Simulation summary

[r²SCAN] Rh3ScGe2 (P6mm): cell volume = 98.46 Å³, number of formula units Z = 1
[r²SCAN] Ba2Ag2SeTeBr2 (P4mm): unit cell volume (8 atoms) = 238.7 Å³, volume per atom = 29.83 Å³
[PET-MAD-S 1.6 (machine-learned potential)] MoTiNb2 (C2/m): unit-cell volume (Z = 2) = 137.2 Å³
[r²SCAN] WBi2O6 (Pbcn): unit cell volume = 504.7 Å³, number of formula units Z = 4